Calculated properties

crystal; symmetry; theory; result
NbGeAs; P4/nmm; vdW-DF3-opt1; unit cell volume (Z = 2) 101.3 Å³
alpha-cristobalite silicon(IV) oxide; -; CHGNet 0.3.0 (machine-learned potential); unit cell volume (Z = 4) 186.4 Å³
CsTlIn2Cl4; P2/m; PBEsol; cell volume (8 atoms) 268.2 Å³
Ba2N2Cl; C2/c; HSE06; cell volume V (20 atoms) 474.3 Å³
K2Na3CuSb2; R3m; PBEsol; "cell volume V (hexagonal axes) 701.5 Å³; number of formula units Z 3"
InAl2Sb3; P3m1; MACE-MPA-0+D3(BJ) (machine-learned potential); volume of the unit cell (6 atoms) 184.0 Å³
Na2PaMoO6; C2/m; r²SCAN; "cell volume 261.2 Å³; number of atoms in the cell 20"
YSc12Al3; P4/mmm; r²SCAN; "conventional cell volume 370.7 Å³; number of formula units Z 1"
Li3AlVS4; P2_1/m; r2SCAN+rVV10; "cell volume 307.3 Å³; number of formula units Z 2"
tausonite (strontium titanium trioxide); -; PBE; volume of the unit cell (Z = 1) 61.08 Å³
BaAu2TiTe4; I222; r2SCAN+SOC; "conventional cell volume 542.2 Å³; number of atoms in the cell 16"
Y4Ir2Cu; R-3m; r²SCAN; unit cell volume (hexagonal axes, Z = 3) 475.6 Å³